DFT results

bismuth chloride (BiCl3) [P21/m]
functional: r²SCAN+D4
volume of the unit cell (8 atoms): 238.9 Å³

NaLiS2 [P3m1]
functional: PET-OMat-S (machine-learned potential)
volume of the unit cell: 157.7 Å³
number of formula units Z: 2

HgZn2S2Se [Imm2]
functional: PBEsol
volume of the unit cell (Z = 2): 265.4 Å³
volume per atom: 22.12 Å³

Mg3Hf2ZrPd6 [Immm]
functional: PBEsol
volume of the unit cell: 402.9 Å³
number of atoms in the cell: 24

ZnAsP [I212121]
functional: r²SCANh
volume of the unit cell: 239.2 Å³
number of formula units Z: 4

MnTiVO4 [Cm]
functional: PBEsol
volume of the unit cell: 142.8 Å³
number of formula units Z: 2
volume per atom: 10.20 Å³

CsNa2PO4 [I-42m]
functional: r2SCAN
volume of the unit cell: 251.9 Å³
number of atoms in the cell: 16

CsKPb2Cl6 [P4/mmm]
functional: PET-OMat-S+D3(BJ) (machine-learned potential)
volume of the unit cell: 359.3 Å³
number of formula units Z: 1
volume per atom: 35.93 Å³